Ca2Pt3CuAl4 (P-4m2); r²SCAN; absorption of a small sphere in water (400 to 700 nm) 29 μm²/μm³; absorption of a small sphere in water (700 to 1350 nm) 3.4 μm²/μm³
ScPdCu (I4mm); r²SCAN; absorption of a small sphere in water (400 to 700 nm) 15 μm²/μm³; absorption of a small sphere in water (700 to 1350 nm) 9.9 μm²/μm³
Y2Zn3Si (Pmm2); r²SCAN; absorption of a small sphere in water (400 to 700 nm) 23 μm²/μm³; absorption of a small sphere in water (700 to 1350 nm) 7.6 μm²/μm³
Mn3Co2 (R-3m); r²SCAN; absorption of a small sphere in water (400 to 700 nm) 9.9 μm²/μm³; absorption of a small sphere in water (700 to 1350 nm) 3.7 μm²/μm³
SrAl2Ge2 (I4/mmm); r²SCAN; absorption of a small sphere in water (400 to 700 nm) 5.3 μm²/μm³; absorption of a small sphere in water (700 to 1350 nm) 2.2 μm²/μm³
Sc4C (P-3m1); r²SCAN; absorption of a small sphere in water (400 to 700 nm) 17 μm²/μm³; absorption of a small sphere in water (700 to 1350 nm) 6.0 μm²/μm³
Sc2Cu2Zn3 (C2/m); r²SCAN; absorption of a small sphere in water (400 to 700 nm) 21 μm²/μm³; absorption of a small sphere in water (700 to 1350 nm) 4.9 μm²/μm³
MgV2Rh9 (P4/mmm); r²SCAN; absorption of a small sphere in water (400 to 700 nm) 6.5 μm²/μm³; absorption of a small sphere in water (700 to 1350 nm) 2.0 μm²/μm³
Ba3CaMg4 (P4/mmm); r²SCAN; absorption of a small sphere in water (400 to 700 nm) 30 μm²/μm³; absorption of a small sphere in water (700 to 1350 nm) 10 μm²/μm³
Cu2Sb2Se5 (C2/m); r2SCAN+rVV10; absorption of a small sphere in water (400 to 700 nm) 11 μm²/μm³; absorption of a small sphere in water (700 to 1350 nm) 6.9 μm²/μm³
CaNiGe2 (Immm); r²SCAN; absorption of a small sphere in water (400 to 700 nm) 17 μm²/μm³; absorption of a small sphere in water (700 to 1350 nm) 6.0 μm²/μm³
YbAg2Si2 (I4/mmm); r²SCAN; absorption of a small sphere in water (400 to 700 nm) 18 μm²/μm³; absorption of a small sphere in water (700 to 1350 nm) 9.5 μm²/μm³